First-principles data

r2SCAN gives Ca2Ag5Zn2 (P4/mmm) an elastic constant C11 of 74.1 GPa, an elastic constant C12 of 54.9 GPa, an elastic constant C13 of 59.9 GPa, an elastic constant C33 of 85.3 GPa, an elastic constant C44 of 24.1 GPa and an elastic constant C66 of 21.2 GPa.
r2SCAN predicts that cubic Na15Sn4 (I-43d) has an elastic constant C11 of 24.4 GPa, an elastic constant C12 of 12.1 GPa and an elastic constant C44 of 11.3 GPa.
r2SCAN gives monoclinic V32N3 (P2/m) an elastic constant C44 of 39.0 GPa, an elastic constant C55 of 75.3 GPa, an elastic constant C66 of 41.6 GPa, an elastic constant C15 of -1.4 GPa, an elastic constant C25 of -0.7 GPa and an elastic constant C35 of -0.6 GPa.
r2SCAN+U predicts that Sc2TiVO6 (R3) has an elastic constant C15 of -8.7 GPa.
r2SCAN+U+rVV10 predicts that orthorhombic NH4CoPO4·H2O (Pmn2_1) (remark: elastically unstable) has an elastic constant C44 of 24.4 GPa, an elastic constant C55 of -3.6 GPa and an elastic constant C66 of 15.8 GPa.
r2SCAN gives hexagonal BaScZn4 (P6/mmm) an elastic constant C11 of 123 GPa, an elastic constant C12 of 41.6 GPa, an elastic constant C13 of 14.0 GPa, an elastic constant C33 of 106 GPa and an elastic constant C44 of 8.1 GPa.
r2SCAN+rVV10 predicts that monoclinic C12H18BaN8O10 (C2) has an elastic constant C11 of 49.1 GPa, an elastic constant C12 of 22.1 GPa, an elastic constant C13 of 29.2 GPa, an elastic constant C22 of 32.5 GPa, an elastic constant C23 of 21.1 GPa and an elastic constant C33 of 38.0 GPa.
r2SCAN gives CuMg2V2O8 (P21/c) an elastic constant C11 of 215 GPa, an elastic constant C12 of 87.8 GPa, an elastic constant C13 of 65.9 GPa, an elastic constant C22 of 208 GPa, an elastic constant C23 of 80.4 GPa and an elastic constant C33 of 182 GPa.
r2SCAN+rVV10 gives monoclinic Zr2Te (C2/m) an elastic constant C11 of 128 GPa, an elastic constant C12 of 50.7 GPa, an elastic constant C13 of 39.1 GPa, an elastic constant C22 of 112 GPa, an elastic constant C23 of 59.4 GPa and an elastic constant C33 of 136 GPa.
r2SCAN gives orthorhombic Y2FeRh2Ir2B4 (Fmmm) an elastic constant C11 of 449 GPa, an elastic constant C12 of 101 GPa, an elastic constant C13 of 111 GPa, an elastic constant C22 of 294 GPa, an elastic constant C23 of 154 GPa and an elastic constant C33 of 418 GPa.
r2SCAN gives Ca3Pt2P4 (C2/m) an elastic constant C11 of 138 GPa, an elastic constant C12 of 59.2 GPa, an elastic constant C13 of 65.5 GPa, an elastic constant C22 of 208 GPa, an elastic constant C23 of 67.6 GPa and an elastic constant C33 of 159 GPa.
r2SCAN gives monoclinic Ca3LaIr2 (C2/m) an elastic constant C44 of 27.9 GPa, an elastic constant C55 of 23.4 GPa, an elastic constant C66 of 23.3 GPa, an elastic constant C15 of 8.8 GPa, an elastic constant C25 of 5.3 GPa and an elastic constant C35 of 9.0 GPa.
r2SCAN+rVV10 predicts that triclinic C6H16F2N4O2 (P1) has an elastic constant C45 of -3.8 GPa, an elastic constant C46 of 0.7 GPa and an elastic constant C56 of -0.3 GPa.
r2SCAN+U predicts that AgV4O10 (P1) has an elastic constant C11 of 171 GPa, an elastic constant C12 of 106 GPa, an elastic constant C13 of 43.4 GPa, an elastic constant C22 of 248 GPa, an elastic constant C23 of 49.8 GPa and an elastic constant C33 of 69.0 GPa.
r2SCAN+U and HSE06 predicts that tetragonal GeVO4 (I4_1md) has an elastic constant C11 of 520 GPa, an elastic constant C12 of 32.7 GPa, an elastic constant C13 of 188 GPa, an elastic constant C33 of 504 GPa, an elastic constant C44 of 157 GPa and an elastic constant C66 of 73.0 GPa.
r2SCAN gives monoclinic Rb2AuH3 (C2/c) an elastic constant C46 of -1.1 GPa.
r2SCAN+rVV10 predicts that rhombohedral Zr3TiS8 (R-3m) has an elastic constant C11 of 141 GPa, an elastic constant C12 of 29.0 GPa, an elastic constant C13 of 10.0 GPa, an elastic constant C33 of 33.6 GPa, an elastic constant C44 of 3.9 GPa and an elastic constant C14 of 1.1 GPa.
r2SCAN gives monoclinic K3LiIrO4 (C2/c) an elastic constant C11 of 104 GPa, an elastic constant C12 of 26.9 GPa, an elastic constant C13 of 25.6 GPa, an elastic constant C22 of 66.1 GPa, an elastic constant C23 of 31.3 GPa and an elastic constant C33 of 61.5 GPa.
r2SCAN predicts that TiV2Si6 (C222) has an elastic constant C11 of 384 GPa, an elastic constant C12 of 48.3 GPa, an elastic constant C13 of 60.7 GPa, an elastic constant C22 of 386 GPa, an elastic constant C23 of 65.1 GPa and an elastic constant C33 of 464 GPa.
r2SCAN+U predicts that orthorhombic Cs2VF6 (Cmcm) has an elastic constant C11 of 54.2 GPa, an elastic constant C12 of 22.9 GPa, an elastic constant C13 of 16.6 GPa, an elastic constant C22 of 37.3 GPa, an elastic constant C23 of 17.3 GPa and an elastic constant C33 of 41.8 GPa.
r2SCAN gives cubic Sc2AgAu (Fm-3m) an elastic constant C11 of 137 GPa, an elastic constant C12 of 87.3 GPa and an elastic constant C44 of 52.9 GPa.
r2SCAN predicts that triclinic V2Te3 (P-1) has an elastic constant C45 of -2.0 GPa and an elastic constant C56 of 1.1 GPa.
r2SCAN+rVV10 predicts that Ca3Te2Se (Immm) has an elastic constant C11 of 83.8 GPa, an elastic constant C12 of 15.6 GPa, an elastic constant C13 of 36.0 GPa, an elastic constant C22 of 102 GPa, an elastic constant C23 of 15.7 GPa and an elastic constant C33 of 83.6 GPa.
r2SCAN predicts that orthorhombic Y2Ni3B6 (Cmmm) has an elastic constant C44 of 152 GPa, an elastic constant C55 of 168 GPa and an elastic constant C66 of 147 GPa.
r2SCAN gives hexagonal TiTaAlC (P-6m2) an elastic constant C11 of 361 GPa, an elastic constant C12 of 90.0 GPa, an elastic constant C13 of 98.9 GPa, an elastic constant C33 of 310 GPa and an elastic constant C44 of 141 GPa.
r2SCAN gives SrPt (P63/mmc) an elastic constant C11 of 87.3 GPa, an elastic constant C12 of 38.7 GPa, an elastic constant C13 of 45.7 GPa, an elastic constant C33 of 137 GPa and an elastic constant C44 of 24.7 GPa.
r2SCAN gives TiNi3 (P63/mmc) an elastic constant C11 of 363 GPa, an elastic constant C12 of 151 GPa, an elastic constant C13 of 123 GPa, an elastic constant C33 of 402 GPa and an elastic constant C44 of 68.8 GPa.
r2SCAN gives TaNb6Au (Amm2) an elastic constant C44 of 54.1 GPa, an elastic constant C55 of 56.2 GPa and an elastic constant C66 of 53.9 GPa.
r2SCAN+rVV10 gives monoclinic AgS4 (C2/m) an elastic constant C46 of -0.5 GPa.
r2SCAN+rVV10 gives rhombohedral Na2Sn(OH)6 (R-3) an elastic constant C15 of 1.8 GPa.
r2SCAN predicts that monoclinic Sr2ScTaS6 (P2_1/c) has an elastic constant C44 of 46.4 GPa, an elastic constant C55 of 34.6 GPa, an elastic constant C66 of 44.8 GPa, an elastic constant C15 of -0.8 GPa, an elastic constant C25 of 0.0 GPa and an elastic constant C35 of -2.7 GPa.
r2SCAN predicts that triclinic LaCoN3 (P-1) has an elastic constant C45 of 12.4 GPa, an elastic constant C46 of 18.5 GPa and an elastic constant C56 of 4.5 GPa.